DFT results

Compound, Symmetry, Functional, E_hull [meV per atom], Cohesion energy [eV/atom], ρ [g/cm3], DFT+SOC formation energy [eV/atom]
Ba₂NpN₃, "Cmme, No. 67", DFT (r2SCAN), 11, 4.93, 7.36, -1.149